Simulation summary

Q: What does B3LYP give for Ca₃Zr₄VAs₈O₃₂ (Fmm2)?
A: The calculated E_g is 2.27 eV.

Q: What does HSE06 give for Ti₆Ba₂O₁₃ (C2/m)?
A: The calculated E_g is 1.38 eV.

Q: What does HSE06 give for LuTaS4 (C2/c) (+1.5% uniaxial strain along [001])?
A: The calculated E_g is 1.25 eV.

Q: What does HSE06 give for CaPdAlSi2 (I-4m2) (+3.6% biaxial strain in the (100) plane)?
A: The calculated E_g is 0.00 eV.

Task: estimate the HSE06 result for C₁₂H₁₀Cl₂N₂O₄Pd (P-1).
Answer: calculated E_g 2.74 eV

Q: What does HSE06 give for Cu₆SrBaO₈ (Immm) (remark: doubtful)?
A: The calculated E_g is 2.65 eV.

Q: What does r2SCAN's gap plus its shift to 300 K, by r2SCAN's harmonic phonons, and in part a learned potential's expansion of a structure that it relaxed and DFT didn't give for wurtzite ZnS (geometry optimized with r2SCAN)?
A: The calculated E_g is 2.54 eV.
When it is measured, the band gap is 3.91 eV (2H, 2 K, gap at Gamma).

Q: What does HSE06 give for MnEuSrO₄ (I4mm)?
A: The calculated E_g is 0.00 eV.

Task: estimate the MS1 result for AuSnSb (P213) (+2% biaxial strain in the (001) plane).
Answer: calculated E_g 0.00 eV

Q: What does r2SCAN give for Cu₆Sc₂La (P6/mmm)?
A: The calculated E_g is 0.00 eV.

Task: estimate the LDA result for HgCd₂MgTe₄ (P-42m) (pressure: 2 GPa).
Answer: calculated E_g 0.86 eV

Q: What does r2SCAN give for Rh₄BaB (P6/mmm)?
A: The calculated E_g is 0.00 eV.

Q: What does HSE06 give for KAg2CuCl6 (P1)?
A: The calculated E_g is 0.00 eV.

Q: What does HSE06 give for AcLiSbH (P3m1)?
A: The calculated E_g is 1.97 eV.

Q: What does HSE06 give for InAl4BAs6 (P3m1)?
A: The calculated E_g is 0.25 eV.

Q: What does HSE06 give for SnBr₂ (Pnma) (uniaxial [001] strain of -3%)?
A: The calculated E_g is 3.09 eV.
As measured, unstrained SnBr2 (Pnma) has a band gap of 3.4 eV.